NH4B6PO10(OH)4·H2O [P-1] by r2SCAN+rVV10 => effective mass of holes at 2° to the c-axis 18 m0